PET-OMAD-S (machine-learned potential) predicts that CuNScY2 (P4/mmm) has a lowest optical phonon frequency at Γ (imaginary shown as negative) of 86.33 1/cm.
LDA gives Ba2MoO6Sr (Fm-3m) a lowest optical phonon frequency at Γ (imaginary shown as negative) of -151.8 1/cm.
AM05 gives K2PbTe4Zr (P2/m) a lowest optical phonon frequency at Γ (imaginary shown as negative) of 26.46 1/cm.
GGA-PBEsol gives Cs2FrO4Ta (I-42m) a lowest optical phonon frequency at Γ (imaginary shown as negative) of -44.38 1/cm.
GGA-PBEsol gives InLaS2 (Pmma) a lowest optical phonon frequency at Γ (imaginary shown as negative) of -71.95 1/cm.
BEEF-vdW predicts that MoSe4Ti (P-6m2) has a lowest optical phonon frequency at Γ (imaginary shown as negative) of 11.58 1/cm.
GGA-PBEsol predicts that BiF6Tl (R-3) (-1.2% (10-10) biaxial strain) has a lowest optical phonon frequency at Γ (imaginary shown as negative) of 70.66 1/cm, a mean high-frequency relative permittivity of 3.111 and a polarization-averaged long-wavelength refractive index of 1.764.
PET-OMat-S+D3(BJ) (machine-learned potential) gives CaHgSe2 (R-3m) a lowest optical phonon frequency at Γ (imaginary shown as negative) of 63.72 1/cm.
r²SCAN+D3(BJ) gives beta-arsenic telluride (R-3m) (ε_biax = +1.6% in the (0001) plane, all other strains zero) a lowest optical phonon frequency at Γ (imaginary shown as negative) of -46.00 1/cm.
GGA-PBEsol predicts that ScIr2Ga4 (R-3m) has a lowest optical phonon frequency at Γ (imaginary shown as negative) of 70.76 1/cm.
GGA-PBEsol gives RbNa2AuO2 (Pnnm) a lowest optical phonon frequency at Γ (imaginary shown as negative) of 39.65 1/cm.
PET-OMAD-S (machine-learned potential) gives AlGa2MgSr (I-4m2) a lowest optical phonon frequency at Γ (imaginary shown as negative) of 93.02 1/cm.
PET-OMAD-S (machine-learned potential) predicts that SrPb2Te3 (P-3m1) has a lowest optical phonon frequency at Γ (imaginary shown as negative) of 46.38 1/cm.
GGA-PBEsol predicts that Ge2SiSn (P3m1) has a lowest optical phonon frequency at Γ (imaginary shown as negative) of 33.29 1/cm.
r²SCAN predicts that BaMgAsF (P4/nmm) (on the lattice of BaMgPF) has a lowest optical phonon frequency at Γ (imaginary shown as negative) of 76.77 1/cm, a mean high-frequency relative permittivity of 5.487 and a polarization-averaged long-wavelength refractive index of 2.342.
PET-OMat-S (machine-learned potential) predicts that CaCd4Sr5 (P4/mmm) has a lowest optical phonon frequency at Γ (imaginary shown as negative) of 26.48 1/cm.
GFN1-xTB (tight binding) gives SnSi5 (I-4m2) a lowest optical phonon frequency at Γ (imaginary shown as negative) of 66.45 1/cm.
r²SCAN predicts that ZrMo2O8 (zirconium molybdate) (C2/c) (-0.75% axial strain in the [001] direction) has a lowest optical phonon frequency at Γ (imaginary shown as negative) of 66.61 1/cm, a mean high-frequency relative permittivity of 4.563 and a polarization-averaged long-wavelength refractive index of 2.136.
GGA-PBEsol predicts that Mn3Rh (Pm-3m) (ε_biax = +2.25% in the (001) plane, all other strains zero) (remark: doubtful) has a lowest optical phonon frequency at Γ (imaginary shown as negative) of 169.8 1/cm.
r²SCAN+D3(BJ) gives S (Cmme) (at 4 GPa) a lowest optical phonon frequency at Γ (imaginary shown as negative) of 101.0 1/cm.
PET-OMAD-S+D3(BJ) (machine-learned potential) gives As3B4Ga2Sb3 (P3m1) a lowest optical phonon frequency at Γ (imaginary shown as negative) of 41.36 1/cm.
r²SCAN gives Mg3Te4Zn (P-43m) a lowest optical phonon frequency at Γ (imaginary shown as negative) of 57.91 1/cm.
HSE predicts that Ca3SeC3 (Cmmm) (+1.5% uniaxial strain along [010], other dimensions held) has a lowest optical phonon frequency at Γ (imaginary shown as negative) of 56.75 1/cm.
HSE predicts that Al3Sc2Zn (R-3m) (+0.75% (0001) biaxial strain) has a lowest optical phonon frequency at Γ (imaginary shown as negative) of 117.3 1/cm.